{"compound": "orthorhombic TaRu₆Al₅", "space_group": "Cmmm", "method": "r2SCAN", "C11 [GPa]": 396, "C12 [GPa]": 141, "C13 [GPa]": 158, "C22 [GPa]": 398, "C23 [GPa]": 157, "C33 [GPa]": 385}